Computed values

Crystal	Symmetry	System	Functional	Result
AuAgCuMg$_3$Y$_3$	P$\bar{6}$, No. 174	-	r²SCAN	Y 4d contribution to N(E$_F$) in states per eV per Y atom 1.23; Cu 3d contribution to N(E$_F$) in states per eV per Cu atom 0.073; Ag 4d contribution to N(E$_F$) in states per eV per Ag atom 0.048; Au 5d contribution to N(E$_F$) in states per eV per Au atom 0.063
orthorhombic LaFeO3	Pnma	at 300 K	r2SCAN+U	median phonon MFP for thermal transport 62 nm; thermal-conductivity-weighted median phonon group velocity 3.0 km/s; median lifetime of the phonons responsible for heat conduction 16 ps
Sc$_4$SbPSe$_2$	P2/m, No. 10	121Sb Mössbauer effect	r²SCAN	Sb IS vs. InSb 1.48 mm/s; quadrupole coupling eQV_zz at the Sb site -0.64 mm/s; V$_{zz}$ at the Sb nucleus 1.46 ×10²¹ V/m²; EFG asymmetry (Sb) 0.77
Cu$_4$MgLi$_7$Ge$_4$	P$\bar{4}$3m, No. 215	-	r2SCAN+rVV10	density 4.89 g cm⁻³; decomposition energy ΔE$_d$ (compound minus competing phases) 7 meV per atom; cohesive energy per atom 3.18 eV per atom; N(E$_F$) 0.24 per eV per atom
Ti4SnPN2	P-6m2	-	r²SCAN	reflectance at a wavelength of 450 nm 51 %; reflectance at a wavelength of 550 nm 52 %; reflectance at a wavelength of 633 nm 55 %; reflectance at a wavelength of 650 nm 57 %
marcasite-type RuTe2	Pnnm	-	HSE06 + SOC	undoped Seebeck coefficient at 600 K in the density-of-states scattering model 644 μV K⁻¹; undoped Seebeck coefficient at 900 K in the density-of-states scattering model 485 μV K⁻¹
SrHgS2O8	R-3	-	DD-r2SCANH	calculated bandgap energy 6.27 eV
As	P$\bar{3}$m1, No. 164	-	r2SCAN+rVV10	volume-normalised absorption cross-section of a small spherical particle in water over 400–700 nm 4.0 μm²/μm³; volume-normalised absorption cross-section of a small spherical particle in water over 700–1350 nm 0.61 μm²/μm³